First-principles data

We ran DFT-r2SCAN on GdNi3 (space group R-3m) and found that its formation energy per atom is -0.32 eV/atom.
When Mg4P2Te (space group I-4m2, #119) is calculated with DFT-HSE06, the theoretical smallest valence-to-conduction band separation at the same k-point is 2.52 eV, the density is 2.71 g cm⁻³ and the energy above the convex hull of competing phases is 77 meV atom⁻¹.